| compound | symmetry | functional | result |
|---|---|---|---|
| AgCu3Mn4O12 | Im-3 | DFT-HSE06 | largest unsigned sphere-projected magnetic moment among manganese sites 2.64 μ_B; largest unsigned sphere-projected magnetic moment among copper sites 0.72 μ_B |
| LaIrAl | Pbcm | DFT-r2SCAN | La 5d partial density of states at the Fermi level per eV per La atom 0.51; La 4f partial density of states at the Fermi level per eV per La atom 0.062; Ir 5d partial density of states at the Fermi level per eV per Ir atom 0.23; Al 3p partial density of states at the Fermi level per eV per Al atom 0.32 |
| K5NaHg3PbSn2 | Amm2 | r²SCAN+rVV10 | net magnetization 0.0 μB per atom |
| GdCrOS2 | C2/m | DFT-r2SCAN | average volume per atom 16 A^3/atom |